Calculations on tetragonal NbRh2Al in P4/mmm with LDA yield a lowest zone-center optical phonon frequency (negative if imaginary) of 134.6 cm⁻¹.

Calculations on CaF2-type PtAl2 (under 3 GPa) with PET-OMat-S (machine-learned potential) yield a lowest zone-center optical phonon frequency (negative if imaginary) of 229.4 cm⁻¹.